| compound | symmetry | method | result |
|---|---|---|---|
| SrAu3 | R-3m | r2SCAN | cell volume (hexagonal axes) 289.7 Å³; number of formula units Z 3 |
| KAgC2 | P4/mmm | r2SCAN | cell volume V (4 atoms) 95.68 Å³ |
| NiAl3 | R-3m | PBEsol | unit cell volume (hexagonal axes, Z = 3) 170.5 Å³ |
| Ni2CoGaSe4 | P1 | r2SCAN | unit cell volume 166.5 Å³; number of formula units Z 1; volume per atom 20.81 Å³ |